Calculated properties

Task: estimate the r²SCAN result for PbCaZrTiO$_{6}$ [I-4].
Answer: unit-cell volume 253.6 Å³ and number of formula units Z 2